GaAg3Sr4 (Pmm2) by DFT-r2SCAN (remark: metallic, and in good metals electrons carry most of the heat) -> B/G ratio 2.20, longitudinal acoustic velocity 3.13 km/s, transverse speed of sound 1.66 km/s, average sound velocity 1.86 km/s, Debye temperature T_D 175 K, κ_min 0.36 W/mK
InAlO2 (R-3m) by DFT-r2SCAN (remark: metallic, and in good metals electrons carry most of the heat) -> B/G ratio 1.66, longitudinal acoustic velocity 7.02 km/s, transverse speed of sound 4.05 km/s, average sound velocity 4.50 km/s, Debye temperature T_D 590 K, κ_min 1.6 W/mK
Sn2Mg2Sc (Cmcm) by DFT-r2SCAN (remark: metallic, and in good metals electrons carry most of the heat) -> B/G ratio 1.51, longitudinal acoustic velocity 4.76 km/s, transverse speed of sound 2.82 km/s, average sound velocity 3.12 km/s, Debye temperature T_D 328 K, κ_min 0.72 W/mK
ScCoO3 (Pnma) by r2SCAN+U -> B/G ratio 1.98, longitudinal acoustic velocity 8.54 km/s, transverse speed of sound 4.69 km/s, average sound velocity 5.23 km/s, Debye temperature T_D 742 K, κ_min 2.3 W/mK
AlMg3Y4 (R-3m) by DFT-r2SCAN (remark: metallic, and in good metals electrons carry most of the heat) -> B/G ratio 1.53, longitudinal acoustic velocity 5.10 km/s, transverse speed of sound 3.02 km/s, average sound velocity 3.34 km/s, Debye temperature T_D 334 K, κ_min 0.70 W/mK
Cu3Ga2Se6O18 (P21/c) by DFT-r2SCAN -> B/G ratio 1.92, longitudinal acoustic velocity 4.65 km/s, transverse speed of sound 2.58 km/s, average sound velocity 2.87 km/s, Debye temperature T_D 363 K, κ_min 0.98 W/mK
Zn3Y3Si2 (Cmcm) by DFT-r2SCAN (remark: metallic, and in good metals electrons carry most of the heat) -> B/G ratio 1.52, longitudinal acoustic velocity 5.41 km/s, transverse speed of sound 3.21 km/s, average sound velocity 3.55 km/s, Debye temperature T_D 384 K, κ_min 0.87 W/mK
Ga4Cu4Zr3 (Immm) by DFT-r2SCAN (remark: metallic, and in good metals electrons carry most of the heat) -> B/G ratio 1.79, longitudinal acoustic velocity 5.53 km/s, transverse speed of sound 3.13 km/s, average sound velocity 3.48 km/s, Debye temperature T_D 413 K, κ_min 1.0 W/mK
PtCa2N2 (I4/mmm) by DFT-r2SCAN -> B/G ratio 1.69, longitudinal acoustic velocity 5.19 km/s, transverse speed of sound 2.98 km/s, average sound velocity 3.31 km/s, Debye temperature T_D 391 K, κ_min 0.97 W/mK
CoZrSi2 (Immm) by DFT-r2SCAN (remark: metallic, and in good metals electrons carry most of the heat) -> B/G ratio 1.74, longitudinal acoustic velocity 7.10 km/s, transverse speed of sound 4.05 km/s, average sound velocity 4.50 km/s, Debye temperature T_D 548 K, κ_min 1.4 W/mK
Ba2NiRhZn6 (R-3m) by DFT-r2SCAN (remark: metallic, and in good metals electrons carry most of the heat) -> B/G ratio 2.54, longitudinal acoustic velocity 3.72 km/s, transverse speed of sound 1.89 km/s, average sound velocity 2.12 km/s, Debye temperature T_D 228 K, κ_min 0.54 W/mK
ScTiIr (Pnma) by DFT-r2SCAN (remark: metallic, and in good metals electrons carry most of the heat) -> B/G ratio 3.60, longitudinal acoustic velocity 4.66 km/s, transverse speed of sound 2.10 km/s, average sound velocity 2.36 km/s, Debye temperature T_D 268 K, κ_min 0.71 W/mK